compound & space group & case & method & remark & surface energy [J/m2] \\
\hline
Mn$_{2}$Co$_{12}$Ir$_{12}$B(0001) & P3 & - & r²SCAN & - & 2.09 \\
Li$_{2}$CuGa$_{2}$(01$\bar{1}$2) & R$\bar{3}$m & - & r²SCAN & - & 0.81 \\
Be$_{19}$SiS$_{19}$(10$\bar{1}$1) & P3 & - & r²SCAN & - & 0.88 \\
FeSeS(100) & P2$_{1}$/c & spin-restricted & r2SCAN+rVV10 & - & 1.04 \\
Sr$_{7}$PdGa$_{16}$Te$_{16}$Se$_{16}$(10$\bar{1}$) & C2 & - & r²SCAN & - & 0.42 \\
Ca$_{2}$ZrTiSi$_{2}$O$_{10}$(110) & P$\bar{1}$ & - & r²SCAN & - & 0.85 \\
AuTaTe$_{5}$(010) & Cmcm & top layer Te, then 4 Te & r2SCAN+rVV10 & - & 0.16 \\
Ag$_{3}$Cu$_{7}$(101) & P4/mmm & 5.6 Å thick film & HSE06 & doubtful: it includes the strain energy of another functional's geometry & 1.18 \\